DFT results

ordered FeTaTe2.5Se0.5 (#6) was studied in rev-vdW-DF2, where its net magnetic moment μ equals 0.4 Bohr magnetons per atom.
Ti6IrAl (Amm2) was studied in r²SCAN, where its net magnetic moment μ equals 0.0 Bohr magnetons per atom.
Within r²SCAN, Ru(N2)2(CN)2 (Fmm2) is found to have a net magnetic moment μ of 0.0 Bohr magnetons per atom.
Within r²SCAN, Mn4ZnGa3 (P4/mmm) is found to have a net magnetic moment μ of 0.0 Bohr magnetons per atom.